Simulation summary

## ZrCu in Pm-3m
DFT (r2SCAN) results
volume of the unit cell: 34.48 Å³
number of atoms in the cell: 2
volume per atom: 17.24 Å³

## boron nitride in P6<sub>3</sub>/mmc
GFN1-xTB (tight binding) results
unit-cell volume (Z = 2): 22.56 Å³

## RuPt in P4/mmm
DFT (LDA) results
cell volume: 27.64 Å³
number of formula units Z: 1

## Ru<sub>5</sub>WSc<sub>2</sub>Si<sub>2</sub> in P4/mbm
DFT (r2SCAN) results
cell volume V (20 atoms): 301.0 Å³

## InPF<sub>6</sub> in R-3m
DFT (r2SCAN) results
cell volume V (hexagonal axes): 360.2 Å³
number of formula units Z: 3

## TiHfO<sub>6</sub> in Pm
r²SCAN+D3(BJ) results
unit cell volume: 85.85 Å³
number of formula units Z: 1

## bismuth diselenide in C2/m
r²SCAN+rVV10 results
volume of the unit cell: 667.7 Å³
number of formula units Z: 8

## alumina in Pna2<sub>1</sub>
DFT (r2SCAN) results
volume of the conventional unit cell: 359.2 Å³
number of formula units Z: 8
volume per atom: 8.980 Å³